According to DFT (r2SCAN), LaYRhPd [Amm2] has a unit cell volume of 184.2 Å³ and a number of formula units Z of 2.